Simulation summary

With r²SCAN, we obtain for Sc<sub>3</sub>ZnAl<sub>3</sub>Si<sub>2</sub> in P-62m, No. 189 a Zn quadrupolar coupling constant C<sub>Q</sub> (absolute value) of 5.87 MHz, a position of the highest-frequency peak in the zinc NQR spectrum of 1.76 MHz, a zz component of the Al electric-field-gradient tensor in its principal axis system of 0.31 ×10²¹ V/m², an EFG asymmetry (Al) of 0.53, an Al quadrupolar coupling constant C<sub>Q</sub> (absolute value) of 1.10 MHz and a position of the highest-frequency peak in the aluminum NQR spectrum of 0.314 MHz.
Calculations on Hf<sub>2</sub>Ni<sub>2</sub>Sn in Cmmm, No. 65 with r²SCAN yield a Ni quadrupolar coupling constant C<sub>Q</sub> (absolute value) of 28.1 MHz, a position of the highest-frequency peak in the nickel NQR spectrum of 14.6 MHz, a zz component of the Sn electric-field-gradient tensor in its principal axis system of -16.3 ×10²¹ V/m² and an EFG asymmetry (Sn) of 0.80.